First-principles data

- Sc3TiAs4 (scandium titanium arsenide) (Cmmm): DFT (r2SCAN) energy above the ground-state hull 32 meV atom⁻¹, E_coh per atom 4.96 eV atom⁻¹, DOS at the Fermi level 0.32 per eV per atom, unrenormalized Sommerfeld coefficient γ0 6.00 mJ/(mol K²), crystallographic density Dx 5.12 g/cc
- SrCaMgSbAs (Cmc21): r²SCAN+rVV10 constant-volume heat capacity at 50 K 43.5 J/(mol K), constant-volume heat capacity at 100 K 85.5 J/(mol K), constant-volume heat capacity at 200 K 112.0 J/(mol K), constant-volume heat capacity at 298 K 118.5 J/(mol K), constant-volume heat capacity at 600 K 123.0 J/(mol K), constant-volume heat capacity at 1000 K 124.0 J/(mol K)
- LiNbO3-type ZnGeO3 (R3c): DFT (r2SCAN) vibrational entropy at 50 K 3.5 J/(mol K), vibrational entropy at 100 K 17.5 J/(mol K), vibrational entropy at 200 K 53.5 J/(mol K), vibrational entropy at 298 K 86.5 J/(mol K), vibrational entropy at 600 K 160.5 J/(mol K), vibrational entropy at 1000 K 221.0 J/(mol K)
- intermetallic Ti3Ta (Imm2): DFT (r2SCAN) energy above the ground-state hull 77 meV atom⁻¹, E_coh per atom 5.43 eV atom⁻¹, DOS at the Fermi level 1.05 per eV per atom, unrenormalized Sommerfeld coefficient γ0 9.88 mJ/(mol K²), crystallographic density Dx 7.67 g/cc, formation enthalpy with spin-orbit coupling 0.072 eV atom⁻¹